Computed values

TiZr2C2 (titanium zirconium carbide) (Immm, orthorhombic) (ε_biax = +2% in the (001) plane) was studied in DFT (PBEsol), where its electronic DOS in a window of about ±0.2 eV centered on the Fermi energy equals 0.511 states/eV per atom, its energy relative to the unstrained structure equals 14.44 meV atom⁻¹ and its mean in-plane stress (negative in compression) equals 7.946 GPa.
In4BaAs2 (indium barium arsenide) (R-3m, rhombohedral) was studied in WC, where its electronic DOS in a window of about ±0.2 eV centered on the Fermi energy equals 0.469 states/eV per atom.
zinc-blende MnN (F-43m, cubic) was studied in LDA (VWN), where its electronic DOS in a window of about ±0.2 eV centered on the Fermi energy equals 0.638 states/eV per atom and its Fermi-surface average of v_F equals 1.431 10⁵ m/s.
Within DFT (PBEsol), the (10-10) face of ZrNi3Ge2 (zirconium nickel germanide) (P6_3/mmc, hexagonal) (3.4 Å thick film) is found to have an electronic DOS in a window of about ±0.2 eV centered on the Fermi energy of 0.882 states/eV per atom.